{"formula": "tetragonal Mn6ZnSnN2", "sg": "P4/mmm", "xc": "PBEsol+DMFT", "linear specific heat coefficient γ [mJ/(mol K²)]": 155.5}
{"formula": "trigonal Nb2C (niobium hemicarbide)", "sg": "P-3m1", "case": "+1% biaxial strain in the (11-20) plane", "xc": "PBEsol+DMFT", "linear specific heat coefficient γ [mJ/(mol K²)]": 2.763, "lab value": "unstrained NbC0.5 (alloy, orthorhombic): Sommerfeld coefficient = 0.839 mJ/(mol K²)"}
{"formula": "tetragonal Nb4CrCuB4", "sg": "P4/m", "xc": "PBEsol+DMFT", "linear specific heat coefficient γ [mJ/(mol K²)]": 6.27}
{"formula": "tetragonal Fe5Sn4Si", "sg": "P4/mmm", "xc": "PBEsol+DMFT", "linear specific heat coefficient γ [mJ/(mol K²)]": 27.12}